Calculated properties

We ran GGA-PBE on cubic Ru2FeSi (Fm-3m, No. 225) and found that its total magnetic moment per formula unit is 3.89 μB.
When monoclinic CoCu3Al5 (P2/m, No. 10) is calculated with GGA-PBE (remark: another spin order may be lower), the net moment m per formula unit is 0.54 μ_B.
We ran GGA-PBEsol on trigonal Ir2YO6 (P-31m, No. 162) (remark: other calculations of this phase find no net moment) and found that its total spin moment is 2.85 μB per formula unit.
When monoclinic MnFe5CoGe (P2/m, No. 10) is calculated with GGA-PBEsol (remark: another spin order may be lower), the net moment per formula unit is 13.60 μB.